Calculated properties

Calculations on orthorhombic Ba$_4$AuSi$_{22}$ (#40) with r²SCAN yield a volume of the unit cell of 2247 Å³ and a number of atoms in the cell of 108.
With PET-MAD-S 1.6 (machine-learned potential), we obtain for tetragonal YInN$_2$ (#129) a volume of the unit cell (8 atoms) of 109.6 Å³ and a volume per atom of 13.69 Å³.
Calculations on hexagonal NaClF$_2$ (#194) with GAM yield a cell volume V of 140.3 Å³, a number of atoms in the cell of 8 and a volume per atom of 17.53 Å³.
Calculations on cubic YB$_6$ (yttrium hexaboride) (#221) with DFT-LDA yield a volume of the conventional unit cell (Z = 1) of 66.18 Å³.